Computed values

We ran DFT-PBEsol on rhombohedral Ga7P2Sb5 (space group R3m) and found that its incompressibility is 58 GPa.